CdGeN$_{2}$ in R3m, keeping the ZnGeN$_{2}$ lattice by r²SCAN+D3(BJ) => average nearest-neighbor distance 1.835 Å, mean distance between the cadmium site and the 4 closest atoms 2.063 Å
FePtCu$_{2}$ in P4mm, (110) facet, film thickness 3.8 Å by GGA-PBEsol => average nearest-neighbor distance 2.447 Å, slab thickness between the outermost nuclei 1.994 Å, shortest nearest-neighbor distance 2.406 Å